Simulation summary

According to HSE06, IrCuAl<sub>4</sub> intermetallic [No. 166] has a calculated E<sub>gap</sub> of 0.00 eV.